[DFT-r2SCAN] Nb2W3Mo4 (space group No. 164): modulus of rigidity (G) = 121 GPa, modulus of elasticity = 315 GPa, Poisson's ratio = 0.30, mass density = 12.8 g cm⁻³, bulk modulus B = 267 GPa, universal elastic anisotropy index = 0.28